First-principles data

LDA run on rhombohedral Ga2AsBr [R3m, no. 160] finished: cell volume V (hexagonal axes) = 312.9 Å³, number of formula units Z = 3
SevenNet-l3i5 (machine-learned potential) run on monoclinic magnesium molybdenum nitride Mg2MoN3 [C2/c, no. 15] finished: cell volume V (24 atoms) = 287.8 Å³
r2SCAN+D3(BJ) run on monoclinic MoReS3Se [Cm, no. 8] finished: cell volume V = 220.6 Å³, number of formula units Z = 2
PBE run on La4PdCoO8 [C2/m] finished: cell volume V (Z = 2) = 423.3 Å³, volume per atom = 15.12 Å³
r²SCAN run on Sr8Ru4WTeO24 [P-1] finished: cell volume V = 487.9 Å³, number of formula units Z = 1
r²SCAN run on monoclinic lithium copper vanadium oxide LiCu2VO4 [Pc, no. 7] finished: cell volume V = 177.0 Å³, number of formula units Z = 2, volume per atom = 11.06 Å³
PBEsol run on monoclinic SiGe3O8 [C2, no. 5] finished: cell volume V = 353.3 Å³, number of atoms in the cell = 24
LDA run on trigonal Sc-Hf-Rh compound Sc2HfRh2 [P-3m1, no. 164] finished: cell volume V (5 atoms) = 93.27 Å³